First-principles data

tantalum aluminum germanide Ta4AlGe in I422 by r²SCAN → cell volume V (12 atoms) 202.1 Å³
lanthanum rhodium germanide La2RhGe3 in Fmmm by r²SCAN → conventional cell volume (Z = 8) 1100 Å³
barium magnesium phosphide BaMg2P2 in Fddd by r²SCAN+rVV10 → unit cell volume 1007 Å³, number of atoms in the cell 40
intermetallic Ta2CoAl3 in P63/mmc by r²SCAN → unit cell volume 174.1 Å³, number of atoms in the cell 12